DFT results

Cs₂MgHg₂S₄ [Ibam, orthorhombic]
functional: r2SCAN+rVV10
unit cell volume: 1023 Å³
number of formula units Z: 4

Zr6RuIn2 [P-62m]
functional: DFT (r2SCAN)
unit cell volume: 197.6 Å³
number of formula units Z: 1
volume per atom: 21.95 Å³

TmHfN2 [I41/amd]
functional: DFT (r2SCAN)
unit-cell volume: 199.0 Å³
number of formula units Z: 4

fcc copper
functional: DFT-PBE
unit cell volume: 47.80 Å³
number of atoms in the cell: 4

TiAl₄ [I4/m, tetragonal]
functional: mBEEF
cell volume V: 158.4 Å³
number of formula units Z: 2
volume per atom: 15.84 Å³

YCu2Ga2 [Fmmm]
functional: DFT (r2SCAN)
conventional cell volume: 338.1 Å³
number of atoms in the cell: 20

Na2MnTe2 [Ibam]
functional: hybrid DFT (HSE06)
cell volume (Z = 4): 602.6 Å³
volume per atom: 30.13 Å³

AgPbPuSe₃ [P2₁/m, monoclinic]
functional: r2SCAN+rVV10
unit cell volume: 318.1 Å³
number of formula units Z: 2